Computed values

formula, symmetry, case, functional, electronic specific heat coefficient Cel/T [mJ/(mol K²)]
RhCo3, P4/mmm, "(110) surface, 3.6 Å film", PBEsol+DMFT, 153.52
Ti3AlC, Pm-3m, +1.2% biaxial strain in the (001) plane, PBEsol+DMFT, 8.025
tetragonal Mg3TiRh4, P4/mmm, -, PBEsol+DMFT, 8.048
Mo2V2FeCoGa2, P-4m2, on the lattice of Mo2Mn2FeCoGa2, PBEsol+DMFT, 48.072
(100) tetragonal Zr2Ni2Sn surface, P42/mnm, 3.5 Å film, PBEsol+DMFT, 16.725
monoclinic Ti4CO5, C2/m, -, PBEsol+DMFT, 12.13
NiAu2In4, R-3m, on the lattice of PdAu2In4, PBEsol+DMFT, 7.840
tetragonal Co3Rh5, P4/mmm, -, PBEsol+DMFT, 66.104